First-principles data

Q: What does r2SCAN meta-GGA give for BaSrIn4O8 (P-31m)?
A: The cell volume V is 246.2 Å³ and the number of formula units Z is 1.

Q: What does r2SCAN meta-GGA give for CuMg3Zn2 (Amm2)?
A: The volume of the unit cell (Z = 2) is 210.1 Å³ and the volume per atom is 17.50 Å³.

Task: estimate the r2SCAN meta-GGA result for MnTh2N3 (Immm).
Answer: conventional cell volume 173.2 Å³ and number of formula units Z 2

Task: estimate the r2SCAN meta-GGA result for Sc3CuAl (Cmcm).
Answer: unit-cell volume 396.4 Å³ and number of atoms in the cell 20

Task: estimate the SevenNet-0 (machine-learned potential) result for Hf5TiMo2Ga4 (Cm).
Answer: unit cell volume 432.5 Å³ and number of formula units Z 2

Task: estimate the PET-OMat-S (machine-learned potential) result for MgHg3S2Se2 (Fmm2).
Answer: cell volume V 889.3 Å³ and number of formula units Z 4

Q: What does r2SCAN meta-GGA give for BaPd2 (P6/mmm)?
A: The volume of the unit cell is 77.88 Å³, the number of formula units Z is 1 and the volume per atom is 25.96 Å³.

Task: estimate the r2SCAN meta-GGA result for Cs4SnGeICl11 (Cm).
Answer: unit cell volume (36 atoms) 1183 Å³

Task: estimate the rVV10 result for digallium pentatelluride (C2/c).
Answer: cell volume V 2782 Å³, number of formula units Z 12 and volume per atom 33.12 Å³

Q: What does DFT (PBEsol) give for Ba2TaTiO6 (P4/mmm)?
A: The volume of the conventional unit cell (Z = 1) is 130.6 Å³.

Task: estimate the EAM (force field) result for CoAg (P-6m2).
Answer: unit cell volume (2 atoms) 28.56 Å³

Task: estimate the HSE06 hybrid DFT result for Hf2O (P4_2/mnm).
Answer: unit cell volume (6 atoms) 92.81 Å³ and volume per atom 15.47 Å³

Task: estimate the DFT (PBE) result for BaZrO2 (R3m).
Answer: unit cell volume (hexagonal axes, 12 atoms) 251.9 Å³

Task: estimate the PET-OMat-S (machine-learned potential) result for CaZnTe2 (P-31m).
Answer: unit cell volume 349.4 Å³ and number of atoms in the cell 12

Task: estimate the WC result for Ta2NbCN2 (P-6m2).
Answer: volume of the conventional unit cell (6 atoms) 65.21 Å³

Q: What does EAM (force field) give for CoNi3Pd2 (P2/m)?
A: The unit cell volume (6 atoms) is 74.84 Å³ and the volume per atom is 12.47 Å³.

Task: estimate the r2SCAN meta-GGA result for Ca2Zn3Al (P63/mmc).
Answer: unit cell volume 238.4 Å³ and number of atoms in the cell 12

Task: estimate the DFT (PBEsol) result for FeAl2B6 (C2/m).
Answer: unit cell volume (18 atoms) 146.0 Å³

Q: What does DFT (PBEsol) give for Cs2Na2TiTe4 (C222)?
A: The unit cell volume is 741.7 Å³ and the number of atoms in the cell is 18.

Task: estimate the r2SCAN meta-GGA result for Y2Al2Sn (Cmmm).
Answer: conventional cell volume (10 atoms) 230.1 Å³

Q: What does DFT (PBEsol) give for Sc5YGaN7 (R3m)?
A: The volume of the conventional unit cell (hexagonal axes) is 477.2 Å³ and the number of atoms in the cell is 42.

Q: What does r2SCAN meta-GGA give for Au2Mg3 (R-3m)?
A: The unit cell volume (hexagonal axes) is 298.5 Å³ and the number of atoms in the cell is 15.

Q: What does r2SCAN+U give for MnIr2O5 (Pmn2_1)?
A: The unit cell volume (80 atoms) is 857.6 Å³.

Q: What does DFT-LDA give for cubic perovskite SnTiO3?
A: The unit cell volume is 57.99 Å³ and the number of formula units Z is 1.

Task: estimate the r2SCAN+U result for nickel orthosilicate (Pnma).
Answer: volume of the conventional unit cell 284.2 Å³ and number of atoms in the cell 28

Task: estimate the r2SCAN meta-GGA result for Ta5C3 (P6_3/mcm).
Answer: unit cell volume (Z = 2) 199.4 Å³

Q: What does r2SCAN meta-GGA give for Ti2WGe2 (P4/mbm)?
A: The cell volume (10 atoms) is 154.8 Å³ and the volume per atom is 15.48 Å³.

Task: estimate the HSE06 hybrid DFT result for cesium hexafluoroosmate(V) (R-3m).
Answer: unit cell volume (hexagonal axes) 469.2 Å³ and number of formula units Z 3

Q: What does DFT (PBEsol) give for NbW2CN2 (C2)?
A: The cell volume is 123.8 Å³ and the number of formula units Z is 2.

Q: What does PET-MAD-S 1.6+D3(BJ) (machine-learned potential) give for AlB2N2P (Cm)?
A: The unit cell volume is 157.3 Å³ and the number of formula units Z is 2.

Task: estimate the SG4 result for K2AuCuSe2 (C2/m).
Answer: unit cell volume 375.3 Å³ and number of atoms in the cell 12

Q: What does r2SCAN meta-GGA give for dizirconium silicide (I4/mcm)?
A: The unit cell volume is 232.8 Å³ and the number of atoms in the cell is 12.